DFT results

defect chalcopyrite CdAl2Te4 (I-4) | PBEsol, with HSE06's band energies | electron mobility weighted by the density-of-states effective mass to the power 3/2: 51 cm2/V·s | electron mobility μ<sub>e</sub> in the [001] direction: 290 cm2/V·s